Calculated properties

Al5 Fe2 Ta1 Ti1 in Cm | PET-OMat-S (machine-learned potential) | V/N 14.8 A^3/atom
La5As4Sb in I4/mmm, -0.75% biaxial strain in the (001) plane | r²SCAN | V/N 30.5 A^3/atom
Al4 Au4 La3 in Immm | r²SCAN | V/N 23.0 A^3/atom
LuZnAlC2 in P3m1 | HSE06 | V/N 12.4 A^3/atom
Nb1 Ni2 Sc1 Sn2 in R3m | r²SCAN | V/N 18.2 A^3/atom
In4 Ni2 Y1 in I4/mmm | SevenNet-l3i5 (machine-learned potential) | V/N 20.0 A^3/atom
La2Pd3Ag in Pnma | r²SCAN | V/N 22.0 A^3/atom
Rh3BSb in P-1 | r²SCAN | V/N 14.0 A^3/atom